Computed values

| Crystal | Symmetry | Case | Method | Remark | Result |
|---|---|---|---|---|---|
| rutile tin dioxide | P42/mnm | In–H complex (In_Sn–H_i) | r2SCAN | - | binding energy (positive if they attract) (In_Sn(-1) + H_i(+1) → In_Sn–H_i(0)) 0.63 eV |
| alpha-Al2O3 | R-3c | interstitial O next to interstitial O | r2SCAN | - | binding energy (positive if they attract) (O_i(+1) + O_i(+1) → O_i–O_i(+2)) 0.17 eV; binding energy (positive if they attract) (O_i(0) + O_i(+1) → O_i–O_i(+1)) 0.45 eV; binding energy (positive if they attract) (O_i(0) + O_i(0) → O_i–O_i(0)) 0.32 eV; binding energy (positive if they attract) (O_i(-2) + O_i(0) → O_i–O_i(-2)) 0.75 eV |
| diamond cubic silicon | Fd-3m | B–Cu complex (B_Si–Cu_i) | HSE06 | - | binding energy (positive if they attract) (Fermi level at the valence band's top) 0.51 eV; binding energy (positive if they attract) (Fermi level at mid-gap) 0.51 eV; binding energy (positive if they attract) (Fermi level at the conduction band's bottom) 0.39 eV; binding energy (positive if they attract) (between neutral defects) 1.54 eV |
| m-hafnium oxide | - | Ca–Ca complex (CaHf–CaHf) | PBE0 | the host may rearrange around Ca_Hf–Ca_Hf(0); the host may rearrange around Ca_Hf(0) | binding energy (positive if they attract) (Ca_Hf(0) + Ca_Hf(0) → Ca_Hf–Ca_Hf(0)) 0.36 eV |